crystal	space group	method	net moment m per formula unit [Bohr magnetons]
PdCO3	P-3m1, No. 164	r2SCAN+rVV10	0.00